Computed values

CuRhRuSi (space group No. 216) was studied in r2SCAN, where its interband ε2 (3 eV) equals 13 and its interband ε2 (5 eV) equals 7.7. the Ta5Si3(110)/Cu(110) interface was studied in r2SCAN+rVV10, where its work of separation equals 4.29 J/m², its shortest distance across equals 2.32 Å and its contact potential equals -0.43 eV. Within PBEsol+D3(BJ), La3LuO6 (space group Cm) (remark: doubtful: it includes the strain energy of another functional's geometry) is found to have a formation energy of -3.62 eV/atom. CrMnCoO4 (space group No. 74) was studied in r2SCAN+U, where its electron effective mass equals 1.10 m_e. Within LDA, SnCrO2 (space group No. 194) (+1.5% (11-20) biaxial strain) is found to have a calculated band gap of 0.00 eV. Negative charge carriers (e⁻) in Zr7Ca2O16 (space group No. 148) was studied in HSE06+SOC, where its Seebeck coefficient at 600 K (doping 1e+18 per cm³) equals -757 μV/K, its Seebeck coefficient at 600 K (doping 1e+19 per cm³) equals -559 μV/K, its Seebeck coefficient at 600 K (doping 1e+20 per cm³) equals -360 μV/K and its Seebeck coefficient at 600 K (doping 1e+21 per cm³) equals -154 μV/K. the Cs2TeCl6(100)/Bi2TeO6(010) interface was studied in r2SCAN+rVV10, where its work of separation equals 0.33 J/m², its shortest distance across equals 2.86 Å and its interface dipole equals -1.57 eV. MnO5Se (space group No. 15) was studied in r2SCAN+U, where its formation energy equals -1.06 eV/atom. Within rigid-ion Morse (force field), ZrSi2O6 (space group No. 162) is found to have a lowest optical phonon at the zone centre (negative if imaginary) of 191.6 cm⁻¹. Within HSE06, V3Al3Si2B2O16 (space group No. 1) is found to have a calculated band gap of 2.76 eV. BeB2O4 (space group No. 9) (ion: Cu, by: interstitial, directions: 1) was studied in r2SCAN (on a learned potential's structures, which DFT didn't relax again where its forces were small, with any size correction from that potential's own relaxations), where its migration barrier for interstitial Cu along the easiest path equals 3.82 eV. Within r2SCAN with HSE06 band edges, Va_N in calcium nitride fluoride (Ca2NF) (space group No. 227) is found to have a zero phonon line (electron capture at charge +2) of 1.59 eV, a relaxation energy (electron capture at charge +2) of 0.64 eV, a mean phonon energy (electron capture at charge +2) of 47 meV, a lower bound on the Huang Rhys factor (electron capture at charge +2) of 13.5, a classical barrier to nonradiative capture (electron capture at charge +2) of 0.36 eV and an emission peak if radiative (electron capture at charge +2) of 0.95 eV.